When SrHf2S4 in P2/m is calculated with r2SCAN meta-GGA, the volumetric mass density is 5.91 g/cc, the energy relative to competing phases is 56 meV per atom, the cohesive energy E$_c$ is 5.69 eV/atom and the electronic DOS g(E$_F$) is 0.34 per eV per atom.
We ran r2SCAN meta-GGA on cubic perovskite CsMgH$_3$ and found that its net magnetization is 0.00 μB per atom.
When Zr$_2$TiC$_3$ in I4/mmm is calculated with GGA-PBEsol, the c$_{33}$ is 508.2 GPa, the c$_{44}$ is 153.9 GPa, the ν$_H$ is 0.211, the polycrystalline longitudinal sound velocity is 8.672 km s⁻¹, the polycrystalline shear wave velocity is 5.245 km s⁻¹ and the Debye temperature Θ$_D$ from the average sound velocity is 756.2 K.
When a neutral silicon-on-germanium antisite (SiGe) (4-fold site) in ordered Ge$_{1.5}$Si$_{1.5}$N$_4$ in Imm2 (simulation box of 28 atoms) is calculated with HSE06 hybrid DFT, the calculated widest DOS gap near the Fermi level E$_F$ is 3.143 eV and the calculated electronic gap between occupied and empty levels is 3.143 eV.
When Li$_3$Ni$_2$In$_3$O$_8$ in F222 is calculated with r2SCAN meta-GGA, the calculated E$_g$ (direct) is 2.18 eV.
We ran r2SCAN meta-GGA on CsLaZnTe$_3$ in Cmcm and found that its high-frequency dielectric constant ε$_∞$ is 5.83.
We ran PBE+D4 on In6PAs5 in Pm (+3% shear strain between [001] and [100]) and found that its E$_{strain}$ is 1.720 meV per atom and its shearing stress is 0.654 GPa.
We ran r2SCAN+rVV10 on MnC3Se in P-3m1 and found that its atomic volume is 15.7 A^3/atom.